When NiCo6Fe2Sc3 in R-3m, rhombohedral is calculated with PBEsol, the cell volume (hexagonal axes, 36 atoms) is 459.0 Å³.

When In2AlBSb4 in P-42m is calculated with PBEsol, the volume of the unit cell (8 atoms) is 227.2 Å³.

We ran BLYP on HoVO4 in I41/amd and found that its unit cell volume (24 atoms) is 331.7 Å³ and its volume per atom is 13.82 Å³.

We ran LDA on stage-2 lithiated graphite (LiC12) and found that its unit cell volume (13 atoms) is 108.2 Å³.

When Cu7Co in P-6m2, hexagonal is calculated with SevenNet-0 (machine-learned potential), the cell volume V is 102.5 Å³ and the number of atoms in the cell is 8.

When Ga2CuLiSe3S in Cm, monoclinic is calculated with PBEsol, the volume of the unit cell (Z = 2) is 337.7 Å³ and the volume per atom is 21.10 Å³.

When ZnCdO2 in P3m1, trigonal is calculated with r2SCAN+D3(BJ), the unit-cell volume is 55.57 Å³ and the number of formula units Z is 1.

When Zn2Pd8P in C2/m, monoclinic is calculated with r2SCAN, the unit-cell volume is 325.2 Å³, the number of atoms in the cell is 22 and the volume per atom is 14.78 Å³.

We ran r2SCAN+U on VMgRb2F6 in Fm-3m, cubic and found that its volume of the conventional unit cell (40 atoms) is 558.8 Å³.

When B2 AuLu in Pm-3m is calculated with MS2, the conventional cell volume is 42.01 Å³ and the number of atoms in the cell is 2.

We ran mBEEF on In (indium metal) in Pm-3n, cubic and found that its volume of the conventional unit cell is 212.7 Å³, its number of atoms in the cell is 8 and its volume per atom is 26.59 Å³.

When InV3O6 in R3, rhombohedral is calculated with HISS, the volume of the unit cell (hexagonal axes) is 318.9 Å³, the number of formula units Z is 3 and the volume per atom is 10.63 Å³.

We ran rVV10 on Zr2S3Te in P3m1, trigonal and found that its unit cell volume is 150.3 Å³ and its number of formula units Z is 1.

We ran PBE+U on FeVO4 (iron orthovanadate) in F-43m, cubic and found that its unit-cell volume is 567.8 Å³ and its number of atoms in the cell is 24.

We ran r2SCAN on Sn6AuPt2 in P-31m, trigonal and found that its volume of the conventional unit cell is 224.9 Å³, its number of atoms in the cell is 9 and its volume per atom is 24.99 Å³.

When cubic disilver oxide is calculated with PET-OMAD-S (machine-learned potential), the cell volume (6 atoms) is 104.5 Å³.

When TiIrCoAl in P4mm is calculated with MACE-MPA-0 (machine-learned potential), the conventional cell volume (4 atoms) is 53.78 Å³ and the volume per atom is 13.45 Å³.

When CoMg2Sr2F10 in C2/m, monoclinic is calculated with PBE+U, the conventional cell volume (Z = 4) is 775.2 Å³.

We ran SG4 on Pt3La in Pm-3m, cubic and found that its unit cell volume (Z = 1) is 72.01 Å³ and its volume per atom is 18.00 Å³.

When Au2BaPAs in I4mm, tetragonal is calculated with LDA, the unit cell volume (Z = 2) is 210.5 Å³.

We ran r2SCAN on AlNi6Si in P4/mmm, tetragonal and found that its volume of the conventional unit cell (8 atoms) is 85.44 Å³.

When Ag3CuAl8 in C222 is calculated with r2SCAN, the unit cell volume (24 atoms) is 399.3 Å³.

When Pt2Co7Y3 in R-3m, rhombohedral is calculated with MACE-MPA-0 (machine-learned potential), the volume of the unit cell (hexagonal axes) is 561.7 Å³ and the number of atoms in the cell is 36.

We ran PBEsol on Al2MgTe4 in I422, tetragonal and found that its conventional cell volume is 403.9 Å³, its number of formula units Z is 2 and its volume per atom is 28.85 Å³.

We ran r2SCAN on PdSr2TeO6 in P2_1/c, monoclinic and found that its unit-cell volume is 267.4 Å³, its number of formula units Z is 2 and its volume per atom is 13.37 Å³.

When K2IClF2 in I4mm, tetragonal is calculated with r2SCAN, the conventional cell volume (12 atoms) is 301.5 Å³ and the volume per atom is 25.13 Å³.

When SrBa3Si8 in R32, rhombohedral is calculated with PET-OMat-S (machine-learned potential), the unit-cell volume (hexagonal axes) is 912.0 Å³, the number of atoms in the cell is 36 and the volume per atom is 25.33 Å³.

When PaCe2Li3Se6 in C2/m, monoclinic is calculated with r2SCAN, the conventional cell volume is 601.9 Å³ and the number of formula units Z is 2.

We ran PBEsol on Ti3Nb2N5 in R-3m and found that its unit cell volume (hexagonal axes, 30 atoms) is 293.5 Å³.

When SnO2 in P6222 is calculated with MACE-MPA-0 (machine-learned potential), the volume of the unit cell is 206.6 Å³ and the number of atoms in the cell is 9.

When Rb2SrTlSb2 in Pmc21 is calculated with r2SCAN+rVV10, the conventional cell volume is 440.9 Å³ and the number of formula units Z is 2.

We ran PET-OMat-S (machine-learned potential) on AlTlMn4 in Cmmm, orthorhombic and found that its unit-cell volume is 160.6 Å³ and its number of atoms in the cell is 12.